Q: What does DFT-r2SCAN give for monoclinic HfTi₂NbN₄ (P2/m)?
A: The hyperbolic window width is 0.00 eV and the average imaginary part of the interband relative permittivity (800–2500 nm) is 29.

Q: What does r²SCAN+rVV10 give for tetragonal AgAu₂GeTe₄ (I-42m)?
A: The elastic stiffness constant C11 is 66.0 GPa, the elastic stiffness constant C12 is 52.1 GPa, the elastic stiffness constant C13 is 52.9 GPa, the elastic stiffness constant C33 is 66.8 GPa, the elastic stiffness constant C44 is 18.7 GPa and the elastic stiffness constant C66 is 17.8 GPa.

Task: estimate the DFT-r2SCAN result for rhombohedral Sr₃Ni₂Ir₇ (R-3m).
Answer: electronic density of states at the Fermi level N(EF) 0.82 per eV per atom

Q: What does r²SCAN+rVV10 give for tetragonal VWSb (I4/mmm)?
A: The largest spin magnetic moment in an atom-centered sphere is 0.60 Bohr magnetons.

Q: What does DFT-HSE06 give for monoclinic ScGa₂MoO₆ (C2/c)?
A: The largest unsigned sphere-projected magnetic moment among molybdenum sites is 1.76 Bohr magnetons.

Task: estimate the DFT-r2SCAN result for cubic BaSrYNbO₆ (F-43m).
Answer: EFG tensor eigenvalue Vzz for Ba 0.00 ×10²¹ V/m², EFG tensor eigenvalue Vzz for Sr 0.00 ×10²¹ V/m², EFG tensor eigenvalue Vzz for Y 0.00 ×10²¹ V/m², EFG tensor eigenvalue Vzz for Nb 0.00 ×10²¹ V/m², EFG tensor eigenvalue Vzz for O -1.72 ×10²¹ V/m² and EFG asymmetry parameter η at the O site 0.64

Q: What does DFT-HSE06 give for trigonal silver gallium disulfide (P3m1) (+1.5% uniaxial strain along [11-20])?
A: The average lateral strain is -0.493 %.

Q: What does DFT (LDA) give for tetragonal HfIr₅Al₄ (P4/mmm) (+2.25% uniaxial strain along [001])?
A: The DOS near EF (about ±0.2 eV) is 0.225 states/eV per atom.

Task: estimate the DFT-PBEsol result for Sn2AsPS6 (R3).
Answer: me* 0.42 m_0

Task: estimate the DFT-r2SCAN result for monoclinic Ca₃EuTi₄O₁₂ (Pm).
Answer: 2p orbital population per O atom (occupied states) 5.0 and occupied O 2p band center relative to the Fermi level -4.89 eV

Task: estimate the DFT-r2SCAN result for trigonal La₆Ir₂Pt (P-31m).
Answer: unscreened Drude plasma energy 2.69 eV, minimum Drude plasma frequency over polarization directions 2.50 eV, lowest bulk plasmon energy 10.44 eV, LSPR quality factor −ε′/ε″ (λ = 633 nm) 0.40, solar absorptance αs (opaque) 46 % and luminous transmittance of a 10 nm thick film 42 %

Q: What does DFT-r2SCAN give for orthorhombic Y₃IrAg₂ (Cmmm)?
A: The shortest Y–Ir bond length is 2.98 Å and the shortest Y–Ag bond length is 3.03 Å.

Q: What does DFT-PBEsol give for YNi2B2C (I4/mmm) (-2.4% biaxial strain in the (100) plane)?
A: The total EPC strength λ is 0.419 and the conduction-electron mean free path at 300 K is 5.798 nm.

Q: What does r²SCAN+DMFT at 600 K give for Mg4NiO5 (C2/m) (double counting: following, kelvin: 600)?
A: The magnetic-ion contribution to the states at the poorer edge of the DMFT gap (0 if there is no gap or a wide band sets it) is 60 %.

Q: What does r²SCAN+U give for monoclinic KTlPuCl₆ (Cc)?
A: The distance to the convex hull is 8 meV/atom and the D_calc is 4.27 g/cm3.

Q: What does r²SCAN+rVV10 give for orthorhombic Y₃ScSb₂ (Immm)?
A: The imaginary part of the interband dielectric function at 3 eV is 13 and the imaginary part of the interband dielectric function at 5 eV is 9.7.

Task: estimate the r²SCAN+rVV10 result for monoclinic La₆SiAs₂S₃ (C2/m).
Answer: atomic volume 27.6 Å^3/atom

Task: estimate the r²SCAN+rVV10 shifted to the HSE06 gap result for monoclinic Cs₂PuO₂Br₄ (P2₁/c).
Answer: computed energy difference ΔE (absorption onset minus band gap) 0.07 eV, direct-transition absorption onset at α = 10 × 10⁴ cm⁻¹ 2.83 eV, α_dir(589 nm) 0.00 per μm and ideal solar cell efficiency η (thickness L = 0.5 μm, direct absorption) 17.4 %

Task: estimate the DFT-r2SCAN result for Sc5ZrCu4 (P4/mmm).
Answer: bulk modulus −V(∂P/∂V) 86.3 GPa

Task: estimate the HSE06 + spin-orbit coupling result for holes in Ca3Si3O8(OH)2 (P-1) (remark: The holes are so heavy that they may hop rather than move in bands, which the calculation assumes).
Answer: Seebeck coefficient at 600 K and a carrier concentration of 1e+18 cm⁻³ 727 uV/K, Seebeck coefficient at 600 K and a carrier concentration of 1e+19 cm⁻³ 528 uV/K, Seebeck coefficient at 600 K and a carrier concentration of 1e+20 cm⁻³ 330 uV/K and Seebeck coefficient at 600 K and a carrier concentration of 1e+21 cm⁻³ 129 uV/K

Q: What does HSE06+D3 give for CsI2Cl (P63/mmc)?
A: The atomic volume is 37.3 Å^3/atom.

Task: estimate the DFT-r2SCAN result for orthorhombic Au₂CuSi (Imm2).
Answer: unscreened Drude plasma energy 5.25 eV, minimum Drude plasma frequency over polarization directions 4.42 eV, LSPR quality factor −ε′/ε″ (λ = 633 nm) 0.14, solar absorptance αs (opaque) 35 %, luminous transmittance of a 10 nm thick film 20 % and hyperbolic window width 0.00 eV

Task: estimate the rVV10 result for trigonal Pt₃TeSSe₄ (P3m1) (remark: without LO-TO splitting).
Answer: top zone-centre optical mode 269 cm-1

Task: estimate the DFT-r2SCAN result for monoclinic La₆Rh₃Te (P2₁/m).
Answer: electronic density of states at the Fermi level N(EF) 0.68 per eV per atom